Simulation summary

| Formula | Space group | Method | Volume of the conventional unit cell (12 atoms) [Å³] |
|---|---|---|---|
| orthorhombic WMo2 | Cmme, No. 67 | r2SCAN meta-GGA | 188.7 |